At the PBEsol level, GaAl2N3 [Amm2] shows a unit cell volume (24 atoms) of 245.5 Å³ and a volume per atom of 10.23 Å³. At the MACE-MPA-0+D3(BJ) (machine-learned potential) level, Y<sub>3</sub>In<sub>4</sub>AlN<sub>8</sub> (yttrium indium aluminum nitride) [No. 21] shows a volume of the conventional unit cell (32 atoms) of 411.4 Å³. At the r²SCANh level, AlGa<sub>5</sub>N<sub>4</sub>P<sub>2</sub> [No. 146] shows a conventional cell volume (hexagonal axes) of 497.4 Å³ and a number of formula units Z of 3. At the SevenNet-l3i5 (machine-learned potential) level, FeSi-type RuSi shows a unit cell volume (Z = 4) of 107.3 Å³. According to PBE, SnSi<sub>2</sub> (tin silicide) [No. 139] has a cell volume of 117.5 Å³ and a number of atoms in the cell of 6. According to PBE, Nb<sub>3</sub>Ni<sub>8</sub>Al<sub>5</sub> intermetallic [No. 221] has a unit-cell volume of 211.5 Å³ and a number of formula units Z of 1. According to PBEsol+SOC, PbPo [F-43m] has a conventional cell volume (8 atoms) of 396.9 Å³ and a volume per atom of 49.61 Å³. According to PET-OMat-S (machine-learned potential), CeMg2Si2-type Pd<sub>2</sub>BaAs<sub>2</sub> (remark: doubtful: it relaxed to a cell whose proportions differ from the given one's by over 8%) has a unit cell volume of 113.9 Å³ and a number of formula units Z of 1. According to PBE, Si-III has a cell volume of 298.9 Å³, a number of atoms in the cell of 16 and a volume per atom of 18.68 Å³. At the r2SCAN level, SrCuN (strontium copper nitride) [No. 47] shows a unit cell volume (Z = 5) of 260.6 Å³. According to r²SCAN+rVV10, Y<sub>3</sub>Co<sub>2</sub>Al<sub>3</sub>H (yttrium cobalt aluminum hydride) [No. 38] has a unit cell volume of 328.0 Å³ and a number of atoms in the cell of 18. According to HSE06, Y7Cu16O29(BO3) [P1] has a unit cell volume (Z = 1) of 606.5 Å³ and a volume per atom of 10.83 Å³. According to r2SCAN, CsNb7W2Si18N36 [P-6m2] has a volume of the unit cell of 876.2 Å³ and a number of formula units Z of 1. At the PBEsol level, CSi<sub>9</sub> [No. 119] shows a unit cell volume of 356.2 Å³, a number of atoms in the cell of 20 and a volume per atom of 17.81 Å³. At the r²SCAN+U level, Co(BF4)F [C2/c] shows a volume of the unit cell of 357.3 Å³ and a number of atoms in the cell of 28. At the SevenNet-0 (machine-learned potential) level, SrMnGe (strontium manganese germanide) [No. 129] shows a unit cell volume of 167.2 Å³ and a number of atoms in the cell of 6.